Task: estimate the GGA-PBEsol result for TaNbO5 (Pm, #6) (+1% biaxial strain in the (001) plane).
Answer: E_strain 3.734 meV/atom and mean in-plane stress σ∥ (positive = tensile) 4.655 GPa

Q: What does GGA-PBEsol give for GaAlN2 (Pm) (-0.75% biaxial strain in the (100) plane)?
A: The E_strain is 1.871 meV/atom and the mean in-plane stress σ∥ (positive = tensile) is -4.431 GPa.